Calculated properties

| Compound | Symmetry | Case | Functional | Remark | Result |
|---|---|---|---|---|---|
| cubic CuI(110)/CuAlTe2(110) junction | - | - | r2SCAN+rVV10 | not checked against measurements | valence band offset ΔEv (positive if lower in CuAlTe2) -0.10 eV; conduction band offset ΔEc (positive if lower in CuAlTe2) -0.13 eV |
| Na3Tl3CdCl8 | R-3m | - | r2SCAN+rVV10 | - | formation energy relative to the convex hull 37 meV/atom; cohesive energy (E_coh) 3.09 eV/atom; density 4.34 g/cm3; DFT+SOC formation energy -1.569 eV/atom |
| GaPSe4 | P-42c, No. 112 | - | HSE06+D3 | - | lowest zone-center optical phonon frequency (negative if imaginary) 37.14 cm^-1 |
| cesium rhenium bromide CsReBr4 | Pbca, No. 61 | - | HSE06 | - | calculated direct band gap 2.55 eV |
| potassium uranium vanadium selenide K3U3VSe8 | R-3m, No. 166 | - | r2SCAN+rVV10 | - | magnetic moment 0.67 μB per atom |
| HZO (HfZrO4) | Pc, No. 7 | Al on the Hf site paired with Si on the Hf site, an ordered alloy | HSE06 | some electrons of Al_Hf–Si_Hf(-3) may be the host's own; some electrons of Si_Hf(-2) may be the host's own | binding energy (Fermi energy at the conduction band edge, energy released on pairing) 0.53 eV |
| AsOF | Cc | - | r2SCAN and r2SCAN+rVV10 | - | ωLO,max 842 cm^-1 |
| SrAu4In5 intermetallic | C2/m, No. 12 | - | r²SCAN | - | ε2^inter(0.5 eV) 73; ε2^inter(0.75 eV) 59; ε2^inter(1 eV) 44; ε2^inter(1.25 eV) 36; ε2^inter(1.5 eV) 32; ε2^inter(2 eV) 22 |
| Au2SrBa4S7O | Cm, No. 8 | +3% biaxial strain in the (100) plane | PET-MAD-S 1.6 (machine-learned potential) | - | lowest zone-center optical phonon frequency (negative if imaginary) 45.44 cm^-1 |
| YPd4In intermetallic | F-43m, No. 216 | - | r²SCAN | - | optical absorption per unit volume of a small spherical particle in water between 400 and 700 nm 19 μm²/μm³; optical absorption per unit volume of a small spherical particle in water between 700 and 1350 nm 4.5 μm²/μm³ |
| CaRh3Ga2 intermetallic | P6/mmm, No. 191 | - | r²SCAN | - | intensity reflection coefficient at 450 nm 54 %; intensity reflection coefficient at 550 nm 63 %; intensity reflection coefficient at 633 nm 60 %; intensity reflection coefficient at 650 nm 61 % |
| KCmSiSe4 | P21, No. 4 | - | r2SCAN+rVV10 | - | Cm-site μ_spin magnitude (incl. SO coupling) 6.62 Bohr magnetons |
| Sr2Pd4Ga3Sn intermetallic | P-4m2, No. 115 | - | r²SCAN | - | average partial charge on strontium by Bader partitioning 1.42 e; average partial charge on palladium by Bader partitioning -0.90 e; average partial charge on gallium by Bader partitioning 0.19 e; average partial charge on tin by Bader partitioning 0.18 e |
| Ag3PS4 | Pmn21 | - | HSE06 with spin-orbit coupling where it matters, averaged at 300 K, over all directions | - | HSE06 mean hole effective mass mh* 0.96 m_e |
| sodium strontium fluoride Na3Sr2F7 | I4/mmm, No. 139 | - | r²SCAN | - | formation energy relative to the convex hull 349 meV/atom; cohesive energy (E_coh) 4.33 eV/atom; density 2.66 g/cm3 |
| C10H18MgN12O6 | P-1, No. 2 | - | r2SCAN+rVV10 | - | E_form -0.40 eV/atom |
| tin niobium fluoride SnNbF6 | C2/m, No. 12 | - | r²SCAN | - | mean atomic volume 18.9 Å3/atom |
| actinium aluminum silicide Ac2Al3Si | Pmm2, No. 25 | - | r²SCAN | - | average partial charge on actinium by Bader partitioning 1.50 e; average partial charge on silicon by Bader partitioning -2.34 e |
| cubic antiperovskite Sr3GeO | Pm-3m, No. 221 | - | BEEF-vdW | doubtful | lowest zone-center optical phonon frequency (negative if imaginary) 61.39 cm^-1 |
| PbLi2GeS4 | I-42m, No. 121 | - | r2SCAN+rVV10 | - | bulk modulus B0 48 GPa |
| thorium chromium boride ThCr2B6 | Immm, No. 71 | - | r2SCAN + SOC | The undoped crystal's own electrons and holes change the coefficient by 10 μV/K or more up to 10²¹ per cm³ at 300 K, up to 10²¹ at 600 K and up to 10²¹ at 900 K, and the second set's often at heavier doping and lower temperature too. Those values hang on the overlap, and on giving electrons and holes the same relaxation time. r2SCAN can close a real gap | undoped thermopower S at room temperature with relaxation time inversely proportional to the DOS 9 uV/K; undoped thermopower S at 600 K with relaxation time inversely proportional to the DOS 5 uV/K; undoped thermopower S at 900 K with relaxation time inversely proportional to the DOS 4 uV/K |
| SnZrS2Se2 | - | Al on the Sn site in a sheet, under -0.5% of biaxial strain in its plane, 16.7% Al | r²SCAN | doubtful | workfunction 6.49 eV |
| BaIn2Ga2 | I4/mmm | +3.6% biaxial strain in the (110) plane, other dimensions held | r²SCAN | - | lowest zone-center optical phonon frequency (negative if imaginary) 41.64 cm^-1 |
| barium platinum gallium germanide Ba2Pt4GaGe3 | P-4m2, No. 115 | - | r²SCAN | - | ε2^inter(0.5 eV) 68; ε2^inter(0.75 eV) 49; ε2^inter(1 eV) 32; ε2^inter(1.25 eV) 25; ε2^inter(1.5 eV) 22; ε2^inter(2 eV) 13 |
| P-42m AgIn5Se8(001) on C2/m Sb2AsS2(20-1) | - | - | r2SCAN+rVV10 | - | work per unit area to separate the interface into two free surfaces 0.41 J/m²; shortest interfacial contact distance 2.62 Å; interfacial dipole shift 0.65 eV |
| WBaTeO5F2 | P21/c, No. 14 | Sb on the Te site, in the growth that favours it most | r2SCAN with HSE06 band edges | - | defect formation energy at mid-gap 0.73 eV |
| cesium barium thorium sulfide Cs2BaThS4 | P2/m, No. 10 | at 300 K | r2SCAN+rVV10 | - | cubic anharmonicity of the forces at classical thermal amplitudes as a percentage of the harmonic term 21; four-phonon scattering as a percentage of all scattering of heat-carrying phonons 17; tunnelling contribution as a percentage of thermal conductivity 4 |
| CrGaSr2PO3 | P4/nmm, No. 129 | - | r²SCAN | - | magnetic moment 0.00 μB per atom |
| Cu2SrGeSi | I4mm, No. 107 | - | r²SCAN | - | reflectance dip wavelength 610 nm; reflectance R(λ_dip) 34 % |
| single-layer MoSSe (Se side down) supported on TaN(110) | - | - | r2SCAN+rVV10 | - | ideal work of separation (unrelaxed) 1.305 J/m²; sheet-to-surface distance 2.616 Å; WF of the contact 4.351 eV; vacuum level with the sheet relative to that without it 0.574 eV |
| Cs2KAgF6 | Fm-3m | - | r²SCAN | without LO-TO splitting | highest phonon wavenumber at q = 0 (without LO–TO splitting) 460 cm^-1 |
| Cr4Se3S3 | R3, No. 146 | at 600 K | r²SCAN | - | median mean free path Λ of thermal energy carriers 29 nm; median vg of heat-carrying phonons 2.8 km/s; median relaxation time of heat-carrying phonons 9.4 ps |